{"compound": "Li3LuS3", "space_group": "R-3", "method": "r2SCAN meta-GGA", "conduction-band effective mass parallel to the ab plane [m₀]": 0.90, "conduction-band effective mass along c [m₀]": 6.3}
{"compound": "Ga3IrMg2", "space_group": "P63/mmc", "method": "r2SCAN meta-GGA", "remark": "metallic, and in good metals electrons carry most of the heat", "Pugh ratio (K/G)": 2.20, "longitudinal speed of sound [km s⁻¹]": 4.80, "transverse elastic wave velocity v_t [km s⁻¹]": 2.55, "average speed of sound [km s⁻¹]": 2.85, "Debye temperature (Θ_D) [K]": 335, "κ_min [W/(m·K)]": 0.86}